Simulation summary

| crystal | symmetry | system | method | remark | net moment [μB per atom] |
|---|---|---|---|---|---|
| Fe₇Ge | Im3̄m | - | r2SCAN+rVV10 | - | 2.3 |
| Ni₇Pt | P6̄m2 | under biaxial strain of +2.4% in the (0001) plane | optB88-vdW | - | 0.6 |
| NpS | Fm-3m | +0.8% biaxial strain in the (001) plane | LDA | - | 1.8 |
| N₃VW | Pca2₁ | - | r2SCAN+rVV10 | - | 0.0 |
| Ag₂RbS₆U₂ | P1̄ | - | r2SCAN+rVV10 | - | 0.0 |
| Ag₂CrPt₉ | P4/mmm | ferromagnetic (100) planes stacked antiferromagnetically | r²SCAN | - | 0.0 |
| Pd2Ag4Zn | I4/mmm | - | r²SCAN | - | 0.0 |
| Ti₂Zn | P6₃/mmc | at the lattice parameters of Ti₂Al | GGA-PBEsol | - | 0.0 |
| OSSn | Pm | - | r2SCAN+rVV10 | - | 0.0 |
| F₁₈Ge₂NNaOTi₂ | P2₁ | - | r²SCAN | - | 0.0 |
| Bi₅O₁₂Rh₂ | C2/m | - | r²SCAN | - | 0.0 |
| ordered Ta₀.₅Nb₀.₅Os₄ | C2 | - | r²SCAN | - | 0.0 |
| BaVNiP2 | I-4m2 | +2% biaxial strain in the (001) plane | SCAN | - | 0.2 |
| GeO₃V | R3̄ | - | r2SCAN+U | - | 0.0 |
| Co₃FeMo₄Si₄ | Pm | - | r²SCAN | - | 0.3 |
| MnNbO₄ | Cc | - | r2SCAN+U | the magnetic order is undecided | 0.7 |
| MnIr2Zn | P4/mmm | - | LDA (VWN) | not the ground state; doubtful | 0.0 |
| AsFe₅ | Cmmm | (010) facet, film thickness 11.8 Å | HSE | - | 2.4 |
| ordered Ti₃In₀.₅Ga₀.₅ | Pm3̄ | - | r²SCAN | - | 0.0 |
| LaMg2Bi2 | P-3m1 | - | r²SCAN | - | 0.0 |
| CeNiSn | Pnma | - | r²SCAN | - | 0.0 |
| Cl₅Cs₁₂O₃ | P6̄2m | - | r2SCAN+rVV10 | - | 0.0 |
| CsScSeTe | C2/c | - | r2SCAN+rVV10 | - | 0.0 |
| Al₃Ir₂Y | P6/mmm | - | r²SCAN | - | 0.1 |
| GaIrV₂ | Immm | - | r²SCAN | - | 0.0 |
| Er₄Ge₆Os₇ | Im3̄m | - | r²SCAN | 4f moments left out | 0.0 |
| Mn3OF8 | Cc | - | r2SCAN+U | - | 0.9 |
| CoLa₂N₃ | Immm | - | r²SCAN | - | 0.4 |
| La8CoRh2Pd | P2/m | - | r²SCAN | - | 0.0 |
| Cr₄InMnSe₈ | F4̄3m | - | r²SCAN | - | 1.3 |
| Ba₂Si₂Zn | C2/m | - | r²SCAN | - | 0.0 |
| tetrafluoroammonium tetrafluoroborate ((NF₄)(BF₄)) | Pbcm | - | r2SCAN+rVV10 | - | 0.0 |